Calculated properties

Q: What does r2SCAN give for Ca3Pt4Si4 (space group Immm)?
A: The shear modulus is 36.2 GPa, the Young's modulus is 97.8 GPa, the Poisson ratio is 0.35, the density is 7.97 g/cm³, the hydrostatic bulk modulus is 103 GPa and the universal anisotropy index is 1.2.

Task: estimate the HSE06 result for Ba4OBr6 (space group P63mc).
Answer: calculated least direct gap 5.78 eV and calculated band gap with spin-orbit coupling 5.70 eV

Task: estimate the r2SCAN+rVV10 result for C6H16Ag2Br4N2 (space group P21/c).
Answer: elastic constant (C11) 19.0 GPa, elastic constant (C12) 12.7 GPa, elastic constant (C13) 12.1 GPa, elastic constant (C22) 31.5 GPa, elastic constant (C23) 15.2 GPa and elastic constant (C33) 34.7 GPa

Task: estimate the r2SCAN+rVV10 result for BiInSnCl6 (space group P-31c).
Answer: quadrupole coupling size (In) 13.2 MHz, highest NQR line (In) 2.19 MHz, field gradient Vzz (Sn) 1.82 ×10²¹ V/m², field gradient's asymmetry (Sn) 0.00, field gradient Vzz (Cl) -8.11 ×10²¹ V/m² and field gradient's asymmetry (Cl) 0.76

Task: estimate the r2SCAN result for La3Ni4Cu2 (space group C2/m).
Answer: formation energy -0.23 eV per atom

Task: estimate the r2SCAN result for CsRbNa2Ti2O6 (space group Amm2) (+3.6% uniaxial strain parallel to [100]).
Answer: static dielectric constant 12.1

Q: What does r2SCAN+rVV10 give for CsCaBiO3 (space group P21/m)?
A: The electrons per atom (filled shells, O 2p) is 5.2 and the band centre from the valence band top (filled shells, O 2p) is -1.99 eV.

Task: estimate the TPSS result for AgCuTl2Se4 (space group I-42m).
Answer: density of states within about 0.4 eV of the Fermi level 0.224 states/eV per atom

Task: estimate the r2SCAN result for a neutral Ga vacancy in spinel ZnGa2O4 (space group Fd-3m) (Ga-rich).
Answer: unrelaxed formation energy 10.67 eV and change of net moment 1 μB

Task: estimate the HSE06 result for YAlF6 (space group Fm-3m).
Answer: calculated band gap 9.55 eV

Task: estimate the r2SCAN with HSE06 band edges result for Al on Be's site in SrBe3O4 (space group P-62c) (site 4f at 1/3 2/3 0.57, in the growth that favours it most).
Answer: formation energy with Fermi level at valence band top (charge +1) -3.35 eV

Task: estimate the r2SCAN result for Mg2InSn2 (space group Cmmm).
Answer: electrons per atom (filled shells, In 5s) 1.4, band centre from the Fermi level (filled shells, In 5s) -5.32 eV, electrons per atom (filled shells, In 5p) 2.4, band centre from the Fermi level (filled shells, In 5p) -2.96 eV, electrons per atom (filled shells, Sn 5s) 1.6 and band centre from the Fermi level (filled shells, Sn 5s) -7.18 eV

Task: estimate the r2SCAN with HSE06 band edges result for Eu on Sc's site in ScAlO3 perovskite (space group Pnma) (in the growth that favours it most).
Answer: formation energy with Fermi level at valence band top (charge -1) 5.01 eV

Task: estimate the WC result for Sb_{S} in K2WO3S (space group P-1) (1/4 substitution).
Answer: net spin moment of the cell 1 μB and largest spin moment on one atom 0.618 μB

Q: What does PBEsol give for Ca3Y (space group Cmmm) (at p = 4 GPa)?
A: The density of states within about 0.2 eV of the Fermi level is 1.624 states/eV per atom and the mean Fermi velocity is 1.542 10⁵ m/s.

Task: estimate the PBEsol+DMFT result for the (100) surface of Pt4Ni5 (space group I4/mmm) (15.6 Å film).
Answer: largest lasting moment of a d shell in the paramagnet 0.748 μB and largest instantaneous moment of a d shell 1.069 μB